Within DFT-HSE06, Ba3Hf2S7 [I4/mmm] is found to have a calculated energy gap of 1.50 eV. Within DFT-HSE06, a (010) slab of Ga$_{2}$In$_{3}$P$_{2}$As$_{3}$ [#8] (6.2 Å film) is found to have a calculated energy gap of 1.03 eV. Within DFT-PBEsol, TbRbSe$_{2}$ [#166] (remark: 4f levels left out) is found to have a calculated energy gap of 1.75 eV. Within RS-DDH, MoZn$_{3}$O$_{6}$ [#146] (+2% biaxial strain in the (0001) plane) is found to have a calculated energy gap of 3.83 eV.